Calculated properties

orthorhombic Sr2La2O5 (strontium lanthanum oxide) (No. 63) | r²SCAN | cell volume per atom 17.5 Å3/atom
trigonal FeHgSb2 (iron mercury antimonide) (No. 164) | PET-OMat-S (machine-learned potential) | bulk modulus 44 GPa
monoclinic KNaCdO2 (potassium sodium cadmium oxide) (No. 15) | r²SCAN | effective hole mass mh* along the direction of largest mass 4.52 m₀ | splitting between the top two valence bands at the VBM 0.22 eV | smallest vertical gap to the next band up among states near the conduction band edge 3.36 eV | minimum energy spacing between the highest and second-highest valence bands near the band edge 0.14 eV | magnitude of the exchange splitting of the conduction band edge 0.00 eV | absolute VBM offset between spin channels 0.00 eV
trigonal Al3AsSb2 (No. 156), (11-20) biaxial strain, ε = +1.5% | LDA | cell volume per atom 26.9 Å3/atom
cubic In2HfBr6 (indium hafnium bromide) (No. 225) | r2SCAN+rVV10 | ρ 5.24 g/cm3 | energy above the lowest-energy combination of other phases 16 meV/atom | E_coh 3.55 eV atom⁻¹
defect chalcopyrite HgGa2S4 | r²SCAN | r2SCAN electronic dielectric constant 6.07
Sb2STe2 (R3m), sheet, 2 layers | PET-MAD-S 1.6+D3(BJ) (machine-learned potential) | energy of cleavage 0.42 J m-2
monoclinic ZrWSn2Se4S4 (No. 12), periodic 1/1 multilayer | r²SCAN | density of electronic states g(E) within roughly 0.4 eV on either side of the Fermi level 0.393 states/eV per atom
hexagonal IrSb (iridium antimonide) (No. 194), element: Sb | PBEsol, harmonic | softest optical mode frequency at q = 0 in GGA-PBEsol (negative if unstable) 52 cm^-1 | ω_max(Γ) (PBEsol, no NAC) 181 cm^-1 | PBEsol-calculated frequency of the lowest-lying cell-doubling phonon (negative for an unstable mode) 23 cm^-1 | PBEsol frequency of the most unstable phonon mode (negative, or 0 if no mode is unstable) 0 cm^-1 | PBEsol highest phonon frequency ω_max 209 cm^-1 | centroid of the PBEsol phonon density of states 123 cm^-1
fluorite-type SiO2 (No. 225) | non-SCC DFTB (tight binding) | ΔE relative to Pna21 1594 meV/atom
tetragonal HgGa2Se4 (mercury gallium selenide) (No. 121) | r2SCAN+rVV10, with polar phonons by Feynman's polaron | large-polaron mass m_pol (electrons) 0.140 m₀
monoclinic CdMgZn2Te4 (cadmium magnesium zinc telluride) (No. 6) | PBEsol | average distance from Zn to its 4 nearest neighbors 2.663 angstrom | average distance from Mg to its 4 nearest neighbors 2.754 angstrom
hexagonal Mo4PdP5 (molybdenum palladium phosphide) (No. 194) | PBEsol, at 300 K with vibrations | vibrationally corrected PBEsol equilibrium volume at 300 K 14.44 Å3/atom
orthorhombic K2BeTe2 (potassium beryllium telluride) (No. 72) | r²SCAN | ρ 3.44 g/cm3 | E_coh 2.98 eV atom⁻¹
orthorhombic K3AgS2 (potassium silver sulfide) (No. 72) | r2SCAN+rVV10 | heat of formation -1.01 eV atom⁻¹
tetragonal CdI (cadmium iodide) (No. 139), (101) face | r2SCAN+rVV10 (remark: perhaps lowered by a distortion) | specific surface energy 0.22 J m-2